Ba2SrTeO6 (space group R-3), electrons by HSE06+SOC → highest power factor over relaxation time (with a coefficient of at least 100 microvolt per K, 600 K) 7.3 ×10¹⁰ W/(m K² s), highest power factor over relaxation time (with a coefficient of at least 100 microvolt per K, 900 K) 14 ×10¹⁰ W/(m K² s)
Mg4B6O13 (space group I-43m), holes by HSE06+SOC (remark: The holes are so heavy that they may hop rather than move in bands, which the calculation assumes) → highest power factor over relaxation time (300 K) 24 ×10¹⁰ W/(m K² s), highest power factor over relaxation time (600 K) 25 ×10¹⁰ W/(m K² s), highest power factor over relaxation time (900 K) 25 ×10¹⁰ W/(m K² s)
BaLa2O4 (space group Pnma), holes by HSE06+SOC → highest power factor over relaxation time (600 K) 12 ×10¹⁰ W/(m K² s), highest power factor over relaxation time (900 K) 13 ×10¹⁰ W/(m K² s)
CdGa4Sb4S (space group R3m), electrons by r²SCAN+SOC (remark: The undoped crystal's own electrons and holes change the coefficient by 10 μV/K or more up to 10¹⁸ per cm³ at 600 K and up to 10¹⁹ at 900 K, and the second set's often at heavier doping and lower temperature too. Those values hang on the gap, and on giving electrons and holes the same relaxation time. r2SCAN usually makes a gap too narrow. HSE06 gives these bands a gap of 0.55 eV) → highest power factor over relaxation time (with a coefficient of at least 100 microvolt per K, 300 K) 0.75 ×10¹⁰ W/(m K² s)
RbScO2 (space group R-3m), electrons by r²SCAN+SOC → highest power factor over relaxation time (300 K) 12 ×10¹⁰ W/(m K² s), highest power factor over relaxation time (600 K) 32 ×10¹⁰ W/(m K² s), highest power factor over relaxation time (900 K) 57 ×10¹⁰ W/(m K² s)
AgInGeSe4 (space group I-4), electrons by HSE06+SOC → highest power factor over relaxation time (300 K) 1.8 ×10¹⁰ W/(m K² s), highest power factor over relaxation time (600 K) 5.7 ×10¹⁰ W/(m K² s), highest power factor over relaxation time (900 K) 14 ×10¹⁰ W/(m K² s)
Mg2AsN3 (space group Cmc21), electrons by r²SCAN+SOC → highest power factor over relaxation time (300 K) 2.2 ×10¹⁰ W/(m K² s), highest power factor over relaxation time (600 K) 6.1 ×10¹⁰ W/(m K² s), highest power factor over relaxation time (900 K) 11 ×10¹⁰ W/(m K² s)
KTmS2 (space group R-3m), holes by HSE06 hybrid DFT → highest power factor over relaxation time (300 K) 12 ×10¹⁰ W/(m K² s), highest power factor over relaxation time (600 K) 26 ×10¹⁰ W/(m K² s), highest power factor over relaxation time (900 K) 43 ×10¹⁰ W/(m K² s)
RbAuTe (space group Pmma), holes by r²SCAN+SOC (remark: The undoped crystal's own electrons and holes change the coefficient by 10 μV/K or more up to 10¹⁸ per cm³ at 900 K, and the second set's often at heavier doping and lower temperature too. Those values hang on the gap, and on giving electrons and holes the same relaxation time. r2SCAN usually makes a gap too narrow. HSE06 gives these bands a gap of 1.40 eV) → highest power factor over relaxation time (300 K) 15 ×10¹⁰ W/(m K² s), highest power factor over relaxation time (600 K) 30 ×10¹⁰ W/(m K² s), highest power factor over relaxation time (900 K) 40 ×10¹⁰ W/(m K² s)
SrTi4(PO4)6 (space group R-3), electrons by HSE06+SOC (remark: The electrons are so heavy that they may hop rather than move in bands, which the calculation assumes) → highest power factor over relaxation time (300 K) 3.1 ×10¹⁰ W/(m K² s), highest power factor over relaxation time (600 K) 3.4 ×10¹⁰ W/(m K² s), highest power factor over relaxation time (900 K) 3.4 ×10¹⁰ W/(m K² s)
Ca4BiNTe (space group Cmcm), electrons by HSE06+SOC → highest power factor over relaxation time (300 K) 2.8 ×10¹⁰ W/(m K² s), highest power factor over relaxation time (600 K) 9.1 ×10¹⁰ W/(m K² s), highest power factor over relaxation time (900 K) 19 ×10¹⁰ W/(m K² s)
NaNdSe2 (space group R-3m), electrons by r²SCAN+SOC → highest power factor over relaxation time (300 K) 12 ×10¹⁰ W/(m K² s), highest power factor over relaxation time (600 K) 32 ×10¹⁰ W/(m K² s), highest power factor over relaxation time (900 K) 58 ×10¹⁰ W/(m K² s)
Li2SnF6 (space group P42/mnm), electrons by r²SCAN+SOC → highest power factor over relaxation time (600 K) 9.9 ×10¹⁰ W/(m K² s), highest power factor over relaxation time (900 K) 17 ×10¹⁰ W/(m K² s)
strontium hafnate (space group Imma), electrons by HSE06+SOC → highest power factor over relaxation time (with a coefficient of at least 100 microvolt per K, 300 K) 4.1 ×10¹⁰ W/(m K² s), highest power factor over relaxation time (with a coefficient of at least 100 microvolt per K, 600 K) 15 ×10¹⁰ W/(m K² s)
Bi2O(SO4)2 (space group P-1), holes by r²SCAN+SOC (remark: The holes are so heavy that they may hop rather than move in bands, which the calculation assumes) → highest power factor over relaxation time (300 K) 1.6 ×10¹⁰ W/(m K² s), highest power factor over relaxation time (600 K) 2.5 ×10¹⁰ W/(m K² s), highest power factor over relaxation time (900 K) 2.8 ×10¹⁰ W/(m K² s)
MgZnO2 (space group P3m1), holes by r²SCAN+SOC → highest power factor over relaxation time (300 K) 19 ×10¹⁰ W/(m K² s), highest power factor over relaxation time (600 K) 39 ×10¹⁰ W/(m K² s), highest power factor over relaxation time (900 K) 55 ×10¹⁰ W/(m K² s)
Ba2Ca2As2O (space group I4/mmm), electrons by HSE06+SOC → highest power factor over relaxation time (300 K) 2.9 ×10¹⁰ W/(m K² s), highest power factor over relaxation time (600 K) 7.8 ×10¹⁰ W/(m K² s), highest power factor over relaxation time (900 K) 13 ×10¹⁰ W/(m K² s)
La4N2S3 (space group Pnnm), electrons by HSE06+SOC → highest power factor over relaxation time (with a coefficient of at least 100 microvolt per K, 300 K) 5.0 ×10¹⁰ W/(m K² s)
Ta2O5 (space group Pbam), holes by r²SCAN+SOC (remark: The holes are so heavy that they may hop rather than move in bands, which the calculation assumes) → highest power factor over relaxation time (300 K) 9.2 ×10¹⁰ W/(m K² s), highest power factor over relaxation time (600 K) 16 ×10¹⁰ W/(m K² s), highest power factor over relaxation time (900 K) 21 ×10¹⁰ W/(m K² s)
barium neodymium niobate (space group Fm-3m), electrons by HSE06 hybrid DFT → highest power factor over relaxation time (300 K) 39 ×10¹⁰ W/(m K² s), highest power factor over relaxation time (600 K) 76 ×10¹⁰ W/(m K² s), highest power factor over relaxation time (900 K) 110 ×10¹⁰ W/(m K² s)
lithium scandate (space group I41/amd), electrons by HSE06+SOC → highest power factor over relaxation time (with a coefficient of at least 100 microvolt per K, 300 K) 4.4 ×10¹⁰ W/(m K² s), highest power factor over relaxation time (with a coefficient of at least 100 microvolt per K, 600 K) 24 ×10¹⁰ W/(m K² s)
NaAlP2S6 (space group Fdd2), electrons by r²SCAN+SOC → highest power factor over relaxation time (300 K) 7.3 ×10¹⁰ W/(m K² s), highest power factor over relaxation time (600 K) 17 ×10¹⁰ W/(m K² s), highest power factor over relaxation time (900 K) 24 ×10¹⁰ W/(m K² s)
Ba2ZnAsN (space group P21/m), electrons by r²SCAN+SOC (remark: The undoped crystal's own electrons and holes change the coefficient by 10 μV/K or more up to 10¹⁹ per cm³ at 900 K, and the second set's often at heavier doping and lower temperature too. Those values hang on the gap, and on giving electrons and holes the same relaxation time. r2SCAN usually makes a gap too narrow. HSE06 gives these bands a gap of 1.31 eV) → highest power factor over relaxation time (300 K) 16 ×10¹⁰ W/(m K² s), highest power factor over relaxation time (600 K) 36 ×10¹⁰ W/(m K² s), highest power factor over relaxation time (900 K) 52 ×10¹⁰ W/(m K² s)
K2BaCr2O8 (space group R-3m), electrons by r²SCAN+SOC → highest power factor over relaxation time (300 K) 13 ×10¹⁰ W/(m K² s), highest power factor over relaxation time (600 K) 14 ×10¹⁰ W/(m K² s), highest power factor over relaxation time (900 K) 13 ×10¹⁰ W/(m K² s)